Simulation summary

[the Bethe-Salpeter equation (on r²SCAN's bands)] DySF (P4/nmm): BSE-calculated electron–hole binding energy of the lowest-lying spin-singlet exciton = 0.146 eV, E(S1) − E(T1) = 9.0 meV, energy of the first non-dark singlet exciton relative to the lowest singlet = 89 meV
[r2SCAN meta-GGA] Nb₃NiC (Cmcm, #63): B0 = 225 GPa
[r2SCAN meta-GGA] Li₄AgGaAl₂ (P4̄m2, #115): absorptive part ε2 of the interband dielectric function averaged from 800 to 2500 nm = 24
[r2SCAN meta-GGA] MgPd₆O₈ (Fm3̄m, #225): cell volume per atom = 14.0 A^3/atom